Calculated properties

We ran HSE12s on the gold chromium selenide AuCrSe2 in R3m and found that its hole eff. mass (directional harmonic avg.) is 0.310 m_0 and its maximum site-projected spin moment is 3.219 μ_B.

We ran WC on the mercury bismuth fluoride HgBi2F8 in C2/m (remark: doubtful: it relaxed to a cell whose proportions differ from the given one's by over 8%) and found that its hole eff. mass (directional harmonic avg.) is 2.173 m_0, its Voigt–Reuss–Hill shear modulus is 17.73 GPa, its Hill-averaged Young's modulus is 49.85 GPa, its polycrystalline transverse sound velocity is 1.490 km s⁻¹ and its Debye temperature from elastic constants is 205.8 K.

When Mg6GeO8 in Fm-3m is calculated with v2-sregTM, the hole eff. mass (directional harmonic avg.) is 1.161 m_0.

When the hafnium zirconium nitride Hf2ZrN4 in C2/m is calculated with LDA (remark: doubtful), the hole eff. mass (directional harmonic avg.) is 0.670 m_0.

We ran N12 on the potassium barium arsenide KBaAs in P-62m and found that its hole eff. mass (directional harmonic avg.) is 0.192 m_0, its Voigt–Reuss–Hill shear modulus is 11.83 GPa, its Hill-averaged Young's modulus is 30.49 GPa, its C11 is 37.73 GPa and its C12 is 20.32 GPa.

When Al2CTe in I-42d is calculated with GGA-PBEsol, the hole eff. mass (directional harmonic avg.) is 0.408 m_0, the Voigt–Reuss–Hill shear modulus is 52.39 GPa, the Hill-averaged Young's modulus is 132.6 GPa, the C11 is 152.3 GPa and the C12 is 55.29 GPa.

We ran GGA-PBEsol on PbZn3Se2Te2 in Pmm2 (remark: doubtful) and found that its hole eff. mass (directional harmonic avg.) is 0.284 m_0.

When ordered LiAuSe0.5S0.5 in Amm2 ((1,1) superlattice) is calculated with GGA-PBEsol, the hole eff. mass (directional harmonic avg.) is 0.401 m_0.

We ran r²SCAN on ordered Al0.25In0.75OF in P3m1 and found that its hole eff. mass (directional harmonic avg.) is 3.964 m_0, its Voigt–Reuss–Hill shear modulus is 36.61 GPa, its Hill-averaged Young's modulus is 100.0 GPa, its highest zone-center phonon frequency of the computed cell is 693.4 1/cm, its VRH Poisson's ratio is 0.366 and its isotropic aggregate VP is 5.913 km s⁻¹.

We ran r²SCAN on the silver calcium lead chloride Ag2CaPbCl6 in R3 (remark: doubtful) and found that its hole eff. mass (directional harmonic avg.) is 1.526 m_0.

When ordered AlP0.25As0.5Sb0.25 in R3m is calculated with r²SCAN, the hole eff. mass (directional harmonic avg.) is 0.284 m_0.

We ran GGA-PBEsol on triclinic Mg2V2O7 ((001) plane strained biaxially by +1.5%) (remark: doubtful) and found that its hole eff. mass (directional harmonic avg.) is 2.582 m_0.